Calculated properties

the Bethe-Salpeter equation for an X-ray absorption spectrum (on r2SCAN's bands) gives Ca2Bi2O2Se3 (C2/m) a σ_abs at the first O K-edge XAS peak (BSE) of 1.79 Mb.